Crystal; Space group; Method; Result
ThNiAs; I4_1md; r2SCAN meta-GGA; "thorium 6d occupation number per atom 2.8; mean energy of the filled thorium 6d states measured from the Fermi level -2.85 eV; thorium 5f occupation number per atom 0.6; mean energy of the filled thorium 5f states measured from the Fermi level -2.01 eV; nickel 3d occupation number per atom 8.9; mean energy of the filled nickel 3d states measured from the Fermi level -2.14 eV"
C18H14N2O2S2; P21/c; r²SCAN+rVV10; "nitrogen 2p occupation number per atom 3.5; VBM-referenced center of mass of the occupied N 2p partial DOS -4.63 eV; sulfur 3p occupation number per atom 3.8; VBM-referenced center of mass of the occupied S 3p partial DOS -4.25 eV"
Cu4InP10; R3m; r2SCAN meta-GGA; "phosphorus 3p occupation number per atom 3.6; mean energy of the filled phosphorus 3p states measured from the Fermi level -4.17 eV"
Ca3Au4; R-3; r2SCAN meta-GGA; "gold 5d occupation number per atom 9.8; mean energy of the filled gold 5d states measured from the Fermi level -4.72 eV"
Bi4Pd6O19; I23; r2SCAN meta-GGA; "bismuth 6s occupation number per atom 1.8; mean energy of the filled bismuth 6s states measured from the Fermi level -8.92 eV; bismuth 6p occupation number per atom 1.2; mean energy of the filled bismuth 6p states measured from the Fermi level -3.59 eV; palladium 4d occupation number per atom 7.8; mean energy of the filled palladium 4d states measured from the Fermi level -4.14 eV"
C15H9BrN2O3S; P-1; r²SCAN+rVV10; "carbon 2p occupation number per atom 2.7; VBM-referenced center of mass of the occupied C 2p partial DOS -4.85 eV; hydrogen 1s occupation number per atom 0.7; VBM-referenced center of mass of the occupied H 1s partial DOS -5.60 eV; oxygen 2p occupation number per atom 4.4; VBM-referenced center of mass of the occupied O 2p partial DOS -3.59 eV"
KHC5O4S2; P21/c; r²SCAN+rVV10; "oxygen 2p occupation number per atom 4.6; VBM-referenced center of mass of the occupied O 2p partial DOS -5.09 eV; sulfur 3p occupation number per atom 3.7; VBM-referenced center of mass of the occupied S 3p partial DOS -4.79 eV"
Ba2CaAu3Bi4; P-4m2; r²SCAN+rVV10; "bismuth 6p occupation number per atom 4.0; mean energy of the filled bismuth 6p states measured from the Fermi level -2.80 eV"
KFe2Mo2O10H3; C2/m; r²SCAN+U; "oxygen 2p occupation number per atom 4.9; VBM-referenced center of mass of the occupied O 2p partial DOS -4.24 eV; hydrogen 1s occupation number per atom 0.3; VBM-referenced center of mass of the occupied H 1s partial DOS -7.89 eV"
YPd2Cu; I4/mmm; r2SCAN meta-GGA; "yttrium 4d occupation number per atom 2.1; mean energy of the filled yttrium 4d states measured from the Fermi level -2.91 eV; palladium 4d occupation number per atom 9.3; mean energy of the filled palladium 4d states measured from the Fermi level -3.12 eV; copper 3d occupation number per atom 9.8; mean energy of the filled copper 3d states measured from the Fermi level -2.66 eV"
ZrAl8C7; R-3m; r2SCAN meta-GGA; "zirconium 4d occupation number per atom 2.7; aluminum 3p occupation number per atom 1.5; carbon 2p occupation number per atom 3.8; mean energy of the filled carbon 2p states measured from the Fermi level -2.95 eV"
Ge3AsP2; C2/m; r²SCAN+rVV10; "germanium 4s occupation number per atom 1.3; VBM-referenced center of mass of the occupied Ge 4s partial DOS -9.69 eV; germanium 4p occupation number per atom 2.5; arsenic 4s occupation number per atom 1.7; VBM-referenced center of mass of the occupied As 4s partial DOS -10.79 eV; arsenic 4p occupation number per atom 3.4"